Calculated properties

crystal, symmetry, method, result
HfMnAu4, P4/mmm, DFT-r2SCAN, E_above_hull 24 meV/atom; cohesive energy (E_coh) 4.32 eV/atom; DOS at the Fermi level 0.34 per eV per atom; Sommerfeld constant without mass enhancement 4.80 mJ/(mol K²); ρ 15.97 g cm⁻³; formation energy E_f calculated with spin–orbit coupling (SOC) -0.466 eV/atom
CaPtSb, P-6m2, DFT-r2SCAN, E_above_hull 51 meV/atom; cohesive energy (E_coh) 4.47 eV/atom; DOS at the Fermi level 0.38 per eV per atom; Sommerfeld constant without mass enhancement 2.73 mJ/(mol K²); ρ 8.20 g cm⁻³; formation energy E_f calculated with spin–orbit coupling (SOC) -1.006 eV/atom
ScRuRhIn, F-43m, DFT-r2SCAN, E_above_hull 24 meV/atom; cohesive energy (E_coh) 5.17 eV/atom; DOS at the Fermi level 0.63 per eV per atom; Sommerfeld constant without mass enhancement 5.88 mJ/(mol K²); ρ 9.22 g cm⁻³
Ti₃Pt₂Ga, P4/mmm, DFT-r2SCAN, E_above_hull 30 meV/atom; cohesive energy (E_coh) 5.54 eV/atom; DOS at the Fermi level 0.55 per eV per atom; Sommerfeld constant without mass enhancement 7.74 mJ/(mol K²); ρ 10.77 g cm⁻³; formation energy E_f calculated with spin–orbit coupling (SOC) -0.826 eV/atom
Sc3Zr2Fe2, C2/m, DFT-r2SCAN, E_above_hull 148 meV/atom; cohesive energy (E_coh) 4.63 eV/atom; DOS at the Fermi level 0.90 per eV per atom; Sommerfeld constant without mass enhancement 14.91 mJ/(mol K²); ρ 5.08 g cm⁻³
Sc₂FeZn₃, R-3m, DFT-r2SCAN, E_above_hull 66 meV/atom; cohesive energy (E_coh) 3.14 eV/atom; DOS at the Fermi level 0.63 per eV per atom; Sommerfeld constant without mass enhancement 9.00 mJ/(mol K²); ρ 5.84 g cm⁻³
ScMgRhIr, F-43m, DFT-r2SCAN, E_above_hull 9 meV/atom; cohesive energy (E_coh) 5.38 eV/atom; DOS at the Fermi level 0.40 per eV per atom; Sommerfeld constant without mass enhancement 3.80 mJ/(mol K²); ρ 9.67 g cm⁻³; formation energy E_f calculated with spin–orbit coupling (SOC) -0.790 eV/atom
V3As2, C2/m, DFT-r2SCAN, E_above_hull 2 meV/atom; cohesive energy (E_coh) 4.56 eV/atom; DOS at the Fermi level 0.46 per eV per atom; Sommerfeld constant without mass enhancement 5.40 mJ/(mol K²); ρ 6.60 g cm⁻³
Zr₁₂Co₆Sn, Im-3, DFT-r2SCAN, E_above_hull 110 meV/atom; cohesive energy (E_coh) 5.44 eV/atom; DOS at the Fermi level 1.11 per eV per atom; Sommerfeld constant without mass enhancement 49.6 mJ/(mol K²); ρ 7.11 g cm⁻³; formation energy E_f calculated with spin–orbit coupling (SOC) -0.181 eV/atom
Cu₂ZnAl₂, Pmmn, DFT-r2SCAN, E_above_hull 25 meV/atom; cohesive energy (E_coh) 3.46 eV/atom; DOS at the Fermi level 0.23 per eV per atom; Sommerfeld constant without mass enhancement 2.70 mJ/(mol K²); ρ 5.69 g cm⁻³
Hf₃Co₈Ga, R3m, DFT-r2SCAN, E_above_hull 58 meV/atom; cohesive energy (E_coh) 5.23 eV/atom; DOS at the Fermi level 0.87 per eV per atom; Sommerfeld constant without mass enhancement 24.7 mJ/(mol K²); ρ 11.25 g cm⁻³; formation energy E_f calculated with spin–orbit coupling (SOC) -0.258 eV/atom
La₅YGa₆, Cmmm, DFT-r2SCAN, E_above_hull 78 meV/atom; cohesive energy (E_coh) 4.03 eV/atom; DOS at the Fermi level 0.43 per eV per atom; Sommerfeld constant without mass enhancement 12.0 mJ/(mol K²); ρ 6.37 g cm⁻³